When oxygen-site fluorine in spodumene (AlLiSi2O6) (8f site at (0.13, 0.27, 0.7), most favorable growth conditions for the defect) is calculated with r2SCAN with HSE06 band edges, the defect formation energy at mid-gap is 0.50 eV.

When an yttrium vacancy in Ti3Y4GeO14 (R-3m, #166) (3a site (0, 0, 0), most favorable growth conditions for the defect) is calculated with r2SCAN with HSE06 band edges, the defect formation energy at mid-gap is 0.59 eV.